DFT results

At the DFT (r2SCAN) level, YRhTiO5 (space group P21) shows a magnetic moment of 0.00 μB/atom.